With DFT-LDA, we obtain for LaRu3B2 (P6/mmm) (remark: doubtful: it includes the strain energy of another functional's geometry) an energy of formation of -0.41 eV per atom.
With r2SCAN meta-GGA, we obtain for Ga2Hg2S3Se (Cm) (remark: doubtful: it includes the strain energy of another functional's geometry) an energy of formation of -0.32 eV per atom.
With DFT (PBEsol), we obtain for CdMg4S3Te2 (Imm2) an energy of formation of -1.01 eV per atom.
Calculations on CsRb2YI6 (R3) with DFT (PBEsol) yield an energy of formation of -1.66 eV per atom.
With r2SCAN+U+rVV10, we obtain for Rb3MnCr2Cl9 (rubidium manganese chromium chloride) (P-3m1) an energy of formation of -1.80 eV per atom.
With r2SCAN meta-GGA, we obtain for La5PtZn4 intermetallic (P4/mmm) an energy of formation of -0.50 eV per atom.
Calculations on hexaindium heptasulfide (P2_1/m) with r2SCAN+D4 yield an energy of formation of -0.72 eV per atom.
Calculations on BeMg4S3Te2 (R3m) with r2SCAN+D3(BJ) yield an energy of formation of -1.16 eV per atom.
With DFT (PBEsol), we obtain for Sc3ZnGa3Ge2 (scandium zinc gallium germanide) (P-62m) an energy of formation of -0.60 eV per atom.
Calculations on Mn4FeRh7Si4 (P-43m) with PET-OMat-S (machine-learned potential) yield an energy of formation of -0.55 eV per atom.
With r2SCAN meta-GGA, we obtain for HfRuGe2 (hafnium ruthenium germanide) (Pbam) an energy of formation of -0.58 eV per atom.
With r2SCAN meta-GGA, we obtain for dicesium disulfide (Immm) an energy of formation of -1.13 eV per atom.
In the lab, Sb2O5 (C2/c) shows a formation enthalpy of -1.44 eV/atom (298 K). Calculations on antimony pentoxide (Pnn2) with HSE06 hybrid DFT yield an energy of formation of -1.19 eV per atom.
Calculations on In3AlAs4 (Cm) (P1 order with 46% unlike pairs) with DFT (PBEsol) yield an energy of formation of -0.24 eV per atom.
Calculations on HfPd6In (P4/mmm) with DFT (PBEsol) yield an energy of formation of -0.71 eV per atom.
With vdW-DF2, we obtain for La3Mn2N3P2 (I4/mmm) (remark: doubtful: it includes the strain energy of another functional's geometry) an energy of formation of -1.24 eV per atom.
Calculations on SrHg2Ge2 (strontium mercury germanide) (I4/mmm) with PET-OMAD-S (machine-learned potential) yield an energy of formation of -0.29 eV per atom.
Calculations on TaMnPd14 (P4/mmm) with r2SCAN meta-GGA yield an energy of formation of -0.26 eV per atom.
With DFT (PBEsol), we obtain for Zr2N (P42/mnm) an energy of formation of -1.38 eV per atom.
With AM05, we obtain for chalcopyrite AuInTe2 an energy of formation of -0.20 eV per atom.
With r2SCAN meta-GGA, we obtain for YAu4Ag2 intermetallic (I4/mmm) an energy of formation of -0.42 eV per atom.
With r2SCAN+U, we obtain for Sr6Mn5O15 (strontium manganese oxide) (R32) an energy of formation of -2.61 eV per atom.
With HSE06 hybrid DFT, we obtain for Ti2Mo intermetallic (P4/mmm) an energy of formation of 0.05 eV per atom.
Calculations on CaPd2Ge2 (calcium palladium germanide) (I4/mmm) with r2SCAN meta-GGA yield an energy of formation of -0.73 eV per atom.
Calculations on Cs3Na2InI6 (C2/m) with r2SCAN+rVV10 yield an energy of formation of -1.42 eV per atom.
With r2SCAN meta-GGA, we obtain for Ti5TaCo4 intermetallic (P4/mmm) an energy of formation of -0.31 eV per atom.
With r2SCAN+rVV10, we obtain for chalcopyrite As2BeSi (I-42d) an energy of formation of -0.30 eV per atom.
With N12, we obtain for Ge4Si3Sn5 (Cm) an energy of formation of 0.16 eV per atom.
With AM05, we obtain for V3Pd intermetallic (Pm-3m) an energy of formation of 0.01 eV per atom.
Calculations on ZrAuIn intermetallic (P-43m) with r2SCAN meta-GGA yield an energy of formation of -0.33 eV per atom.
Calculations on La2NS (C2/m) with r2SCAN meta-GGA yield an energy of formation of -1.92 eV per atom.
With r2SCAN+rVV10, we obtain for SSe2TeW2 (P3m1) an energy of formation of -0.51 eV per atom.